Calculated properties

Bi₂ScAlO₆ (R3, no. 146) (+0.75% isotropic strain within the (0001) plane) was studied in DFT (r2SCAN), where its strain perpendicular to the (0001) plane equals -0.282 %.
a-In₀.₃₉Ga₀.₃Zn₀.₁₉Sn₀.₁₂O₁.₄₆₅ was studied in r2SCAN with HSE06's shift (remark: a learned potential made the glass), where its index of refraction at 633 nm equals 2.049.
Within hybrid DFT (HSE06), tetragonal SrHfO3 (I4/mcm) (+0.75% uniaxial strain along [110]) is found to have an electron band mass of 0.58 mₑ.
LiCo₂SbSe₄ (I4̄2m, no. 121) (-1.5% isotropic strain within the (001) plane) was studied in DFT (r2SCAN), where its D(E) averaged from about 0.2 eV below to about 0.2 eV above E_F equals 0.800 states/eV per atom, its strain energy equals 1.487 meV/atom and its mean biaxial stress (tension positive) equals -0.687 GPa.
ZnInGaS₄ (I4̄, no. 82) (600 K) was studied in DFT (r2SCAN), where its lattice heat conductivity equals 4.6 W m-1 K-1, its lattice thermal conductivity κ_pure of isotopically pure material equals 4.6 W m-1 K-1, its lattice thermal conductivity of a polycrystal with 100 nm grains equals 2.6 W m-1 K-1, its phononic thermal diffusivity equals 2.6 mm²/s, its isochoric volumetric heat capacity equals 1.77 MJ/(m³ K) and its heat-capacity-weighted anharmonic linewidth (% of frequency) equals 2.6.
rock-salt SrO (Fm3̄m, no. 225) (+1% isotropic strain within the (110) plane) was studied in DFT (PBEsol), where its calculated band gap E_g equals 3.17 eV. Experimentally, unstrained SrO (Fm-3m) has a band gap of 5.8 eV.
Within MACE-MPA-0 (machine-learned potential), Cs₃Ag₂I (P4/mmm, no. 123) (ε_[100] = -3%, uniaxial) is found to have a strain energy of 2.269 meV/atom and an applied uniaxial stress (σ > 0 for tension) of -0.514 GPa.
Within DFT (r2SCAN), YCuAuSi2 (I-4m2) is found to have a mean Bader effective charge Q_B of Y of 1.73 e, a mean Bader effective charge Q_B of Cu of -0.09 e, a mean Bader effective charge Q_B of Au of -1.25 e and a mean Bader effective charge Q_B of Si of -0.19 e.
Within DFT (r2SCAN), Tl₃Ga₉O₂S₁₃ (P6̄, no. 174) is found to have a root-mean-square displacement of Tl along one axis at 298 K of 0.246 Å, a root-mean-square displacement of Ga along one axis at 298 K of 0.103 Å, a root-mean-square displacement of O along one axis at 298 K of 0.110 Å and a root-mean-square displacement of S along one axis at 298 K of 0.130 Å.
LiBaPO4 (P31c) (at 300 K) was studied in DFT (r2SCAN), where its median speed of heat-carrying phonons equals 2.2 km/s.
Within DFT (r2SCAN), Y₄Ir₃Ag (P4/mmm, no. 123) (remark: metallic, and in good metals electrons carry most of the heat) is found to have a K/μ of 3.58, a longitudinal sound velocity of 3.97 km/s, a shear sound velocity of 1.79 km/s, a mean acoustic wave velocity of 2.02 km/s, a θ_D of 219 K and a minimum lattice thermal conductivity κ_min of 0.56 W m-1 K-1.
Within DFT (PBEsol), ScInN2 (R-3m) is found to have an ε(0) of 42.4.